Calculated properties

[DFT-r2SCAN] BaSr7Nb8O24 (space group Pm-3m, cubic): energy above hull (E_hull) = 3 meV/atom, cohesive energy (E_coh) = 6.45 eV per atom, electronic DOS g(EF) = 0.25 per eV per atom, γ_band = 24.0 mJ/(mol K²), theoretical density = 5.89 g/cm3
[DFT-r2SCAN] europium iron arsenide (EuFe2As2) (space group I4/mmm, tetragonal): isobaric heat capacity at 300 K = 121.5 J/(mol K), specific heat (300 K) = 0.294 kJ/(kg K), electronic heat capacity = 1.5 J/(mol K)
[DFT-r2SCAN] Fe2Co (space group P21/m, monoclinic): energy above hull (E_hull) = 64 meV/atom, cohesive energy (E_coh) = 4.79 eV per atom, electronic DOS g(EF) = 0.36 per eV per atom, γ_band = 2.58 mJ/(mol K²), theoretical density = 8.25 g/cm3
[DFT-r2SCAN] Ni-alloyed Ag3Sn (Ni site fraction 4/18 on the Ag sublattice) (remark: it fails the test of stability): volumetric change from elements to compound = -7.32 %, ΔfH = 0.00485 eV/atom, energy above competing phases = 0.102 eV/atom
[r2SCAN+rVV10] Li2CaBr4 (space group C2/m): isochoric heat capacity CV at T = 50 K = 71.4 J/(mol K), isochoric heat capacity CV at T = 100 K = 115.5 J/(mol K), isochoric heat capacity CV at T = 200 K = 151.9 J/(mol K), isochoric heat capacity CV at T = 298 K = 163.1 J/(mol K), isochoric heat capacity CV at T = 600 K = 171.5 J/(mol K), isochoric heat capacity CV at T = 1000 K = 173.6 J/(mol K)
[PBEsol+DMFT] Co2GaAl (space group Fm-3m): electronic specific heat coefficient Cel/T = 5.580 mJ/(mol K²)
[r2SCAN+rVV10] BaAu3As3 (space group Pm-3n, cubic): energy above hull (E_hull) = 133 meV/atom, cohesive energy (E_coh) = 3.62 eV per atom, electronic DOS g(EF) = 0.31 per eV per atom, γ_band = 5.18 mJ/(mol K²), theoretical density = 8.91 g/cm3, ΔEf with SOC = -0.367 eV per atom
[DFT-r2SCAN] NaBaSc(BO3)2 (space group R-3, rhombohedral): isochoric heat capacity CV at T = 50 K = 38 J/(mol K), isochoric heat capacity CV at T = 100 K = 91 J/(mol K), isochoric heat capacity CV at T = 200 K = 153 J/(mol K), isochoric heat capacity CV at T = 298 K = 187 J/(mol K), isochoric heat capacity CV at T = 600 K = 238 J/(mol K), isochoric heat capacity CV at T = 1000 K = 258 J/(mol K)
[r2SCAN+rVV10, harmonic] KInTe2 (space group I4/mcm, tetragonal): ratio of the frequencies just above and just below the lowest phonon gap in r2SCAN (1 for a gapless spectrum) = 1, zero-point vibrational energy (ZPVE) from the r2SCAN meta-GGA = 18.6 meV/atom, lattice vibrational entropy (r2SCAN, T = 298 K) = 185.6 J/(mol K)
[DFT-r2SCAN] TmRh4Ge2 (space group Pnma, orthorhombic): energy above hull (E_hull) = 0.0 meV/atom, electronic DOS g(EF) = 0.37 per eV per atom, γ_band = 6.16 mJ/(mol K²), theoretical density = 11.26 g/cm3
[PET-MAD, harmonic, at constant volume, on a structure that the potential relaxed and DFT didn't] CoAlB (space group P-62m, hexagonal): constant-volume heat capacity CV at 298 K (MLIP, harmonic approximation) = 57.0 J/(mol K)
[PBEsol+DMFT] Z-phase NbCrN, (110) slab, 6.4 Å thick film: electronic specific heat coefficient Cel/T = 6.417 mJ/(mol K²)
[DFT-r2SCAN] CaCu3Sn4O12 (space group Im-3): isochoric heat capacity CV at T = 50 K = 54 J/(mol K), isochoric heat capacity CV at T = 100 K = 162 J/(mol K), isochoric heat capacity CV at T = 200 K = 308 J/(mol K), isochoric heat capacity CV at T = 298 K = 384 J/(mol K), isochoric heat capacity CV at T = 600 K = 464 J/(mol K), isochoric heat capacity CV at T = 1000 K = 486 J/(mol K)
[r2SCAN, harmonic, at constant volume] Tb2Ni6InAl9 (space group P6/mmm, hexagonal), element: In: r2SCAN harmonic phonon heat capacity at 298 K = 403 J/(mol K)
[DFT-r2SCAN] Ni3Al2B2 (space group Cmmm): energy above hull (E_hull) = 82 meV/atom, cohesive energy (E_coh) = 5.17 eV per atom, electronic DOS g(EF) = 0.26 per eV per atom, γ_band = 4.34 mJ/(mol K²), theoretical density = 6.04 g/cm3
[DFT-r2SCAN] Sr2InGa3 (space group Fmmm): energy above hull (E_hull) = 37 meV/atom, cohesive energy (E_coh) = 2.99 eV per atom, electronic DOS g(EF) = 0.41 per eV per atom, γ_band = 5.76 mJ/(mol K²), theoretical density = 5.03 g/cm3
[DFT-r2SCAN] Ti2TaB6 (space group P6/mmm): energy above hull (E_hull) = 0.0 meV/atom, cohesive energy (E_coh) = 7.06 eV per atom, electronic DOS g(EF) = 0.22 per eV per atom, γ_band = 4.59 mJ/(mol K²), theoretical density = 7.23 g/cm3, ΔEf with SOC = -1.005 eV per atom
[DFT-r2SCAN] Hf2MoCr3 (space group R-3m, rhombohedral): energy above hull (E_hull) = 83 meV/atom, cohesive energy (E_coh) = 4.76 eV per atom, electronic DOS g(EF) = 0.56 per eV per atom, γ_band = 7.98 mJ/(mol K²), theoretical density = 10.6 g/cm3, ΔEf with SOC = 0.037 eV per atom
[DFT-r2SCAN] palladium silicide (Pd2Si) (space group P-62m, hexagonal): density at 300 K = 9.32 g/cm3, static bulk modulus B0 = 188 GPa, bulk modulus K at T = 0 K = 185 GPa, bulk modulus K at T = 300 K = 178 GPa, isobaric heat capacity at 300 K = 72.0 J/(mol K), specific heat (300 K) = 0.299 kJ/(kg K); vs experiment: density = 9.589 g/cm³ (Fe2P type, X-ray density)
[DFT-r2SCAN] TiNbPt2 (space group Cmmm): energy above hull (E_hull) = 31 meV/atom, cohesive energy (E_coh) = 6.45 eV per atom, electronic DOS g(EF) = 0.58 per eV per atom, γ_band = 5.44 mJ/(mol K²), theoretical density = 13.97 g/cm3, ΔEf with SOC = -0.820 eV per atom
[PBEsol+DMFT] InMnP (space group P4/nmm, tetragonal): electronic specific heat coefficient Cel/T = 10.683 mJ/(mol K²)
[r2SCAN+rVV10] YAgP2Se6 (space group P-31c, trigonal): vibrational entropy at 50 K = 77 J/(mol K), vibrational entropy at 100 K = 168 J/(mol K), vibrational entropy at 200 K = 299 J/(mol K), vibrational entropy at 298 K = 387 J/(mol K), vibrational entropy at 600 K = 553 J/(mol K), vibrational entropy at 1000 K = 679 J/(mol K)
[r2SCAN+U] ZnFe(PO4)2 (space group P21/m): isochoric heat capacity CV at T = 50 K = 29 J/(mol K), isochoric heat capacity CV at T = 100 K = 83 J/(mol K), isochoric heat capacity CV at T = 200 K = 158 J/(mol K), isochoric heat capacity CV at T = 298 K = 204 J/(mol K), isochoric heat capacity CV at T = 600 K = 264 J/(mol K), isochoric heat capacity CV at T = 1000 K = 284 J/(mol K)
[DFT-r2SCAN] Hf2FePd9 (space group P4/mmm, tetragonal): energy above hull (E_hull) = 0.0 meV/atom, cohesive energy (E_coh) = 5.17 eV per atom, electronic DOS g(EF) = 0.15 per eV per atom, γ_band = 4.2 mJ/(mol K²), theoretical density = 12.36 g/cm3, ΔEf with SOC = -0.647 eV per atom